At the r²SCAN level, SrAs2Sc2O7 in R32 shows a lowest optical phonon frequency at Γ (imaginary shown as negative) of 43.49 cm-1, a mean high-frequency relative permittivity of 3.108, a long-wavelength index of refraction (isotropic average) of 1.763 and a Δn (n_e − n_o) of -0.083.

At the r²SCAN level, NbBiO4 in Cmc21 shows a lowest optical phonon frequency at Γ (imaginary shown as negative) of -114.2 cm-1, a mean high-frequency relative permittivity of 5.901 and a long-wavelength index of refraction (isotropic average) of 2.429.

At the r²SCAN level, BiCa4Te2I in I4/mmm shows a lowest optical phonon frequency at Γ (imaginary shown as negative) of 51.75 cm-1, a mean high-frequency relative permittivity of 6.603 and a long-wavelength index of refraction (isotropic average) of 2.570.

At the r²SCAN level, WC-type MoN (+2.25% shear strain between [1-100] and [11-20]) shows a lowest optical phonon frequency at Γ (imaginary shown as negative) of 497.0 cm-1.

According to PET-MAD-S 1.6 (machine-learned potential), AuCs2Br in Cmcm has a lowest optical phonon frequency at Γ (imaginary shown as negative) of 13.13 cm-1.

According to GGA-PBEsol, PdMoZr2 in Fm-3m has a lowest optical phonon frequency at Γ (imaginary shown as negative) of 158.8 cm-1, an electron-phonon coupling strength λ of 0.134 and a mean free path l_e of conduction electrons at 300 K of 15.21 nm.

At the HISS level, SrGe4O9 in C2 shows a lowest optical phonon frequency at Γ (imaginary shown as negative) of 69.56 cm-1.

According to MACE-MPA-0 (machine-learned potential), Pt2Nb3Ti3 in Pmm2 has a lowest optical phonon frequency at Γ (imaginary shown as negative) of 83.17 cm-1.

According to HISS, MnCaF6 in R-3 (+1.5% biaxial strain in the (0001) plane, other dimensions held) has a lowest optical phonon frequency at Γ (imaginary shown as negative) of 32.88 cm-1.

At the r2SCAN+rVV10 level, Ir2ZrSSe5 in Cm (at 4.5 GPa) shows a lowest optical phonon frequency at Γ (imaginary shown as negative) of 75.16 cm-1.

According to r²SCAN, AlGeO3 in P-31m (at 2.5 GPa) has a lowest optical phonon frequency at Γ (imaginary shown as negative) of 204.3 cm-1, an average lattice thermal conductivity at 300 K of 49.45 W/mK, a κ_lat ⊥ c at 300 K of 56.11 W/mK, a c-axis phonon thermal conductivity κ_ph at T = 300 K of 36.12 W/mK and a directionally averaged lattice thermal conductivity at 300 K without isotope scattering of 51.41 W/mK.

At the MACE-MPA-0 (machine-learned potential) level, Ba3NbO5 in Immm shows a lowest optical phonon frequency at Γ (imaginary shown as negative) of -44.51 cm-1.

At the GGA-PBEsol level, Co3N in P6322 (-2.25% biaxial strain in the (11-20) plane) shows a lowest optical phonon frequency at Γ (imaginary shown as negative) of 156.4 cm-1.

At the GGA-PBEsol level, ZnNa3F6 in R3 shows a lowest optical phonon frequency at Γ (imaginary shown as negative) of 112.5 cm-1.

At the r²SCAN level, ordered InP0.5As0.375Sb0.125 in P3m1 shows a lowest optical phonon frequency at Γ (imaginary shown as negative) of 22.48 cm-1.

According to SevenNet-0 (machine-learned potential), CuTlTe2 in I-42d has a lowest optical phonon frequency at Γ (imaginary shown as negative) of 37.44 cm-1.

According to GGA-PBEsol, LiICl2 in P63/mmc has a lowest optical phonon frequency at Γ (imaginary shown as negative) of -29.23 cm-1.

At the GGA-PBEsol level, CoHfGe2 in P4/nmm shows a lowest optical phonon frequency at Γ (imaginary shown as negative) of 97.14 cm-1.

At the MACE-MPA-0 (machine-learned potential) level, AlNb4TiC2 in P-6m2 shows a lowest optical phonon frequency at Γ (imaginary shown as negative) of 54.72 cm-1.

According to PBEsol+D3, cinnabar (HgS) (-1.6% biaxial strain in the (11-20) plane) has a lowest optical phonon frequency at Γ (imaginary shown as negative) of 47.95 cm-1.

According to GGA-PBEsol, CuCoHf2 in Fm-3m has a lowest optical phonon frequency at Γ (imaginary shown as negative) of 80.03 cm-1.

According to SevenNet-l3i5+D3(BJ) (machine-learned potential), BiOsBa2O6 in R-3 (remark: not the ground state) has a lowest optical phonon frequency at Γ (imaginary shown as negative) of 40.07 cm-1.

According to PET-OMat-S (machine-learned potential), FeAs2 in I4/mcm has a lowest optical phonon frequency at Γ (imaginary shown as negative) of 100.8 cm-1.

At the SevenNet-l3i5+D3(BJ) (machine-learned potential) level, p-chloranil (C6Cl4O2) shows a lowest optical phonon frequency at Γ (imaginary shown as negative) of 21.78 cm-1.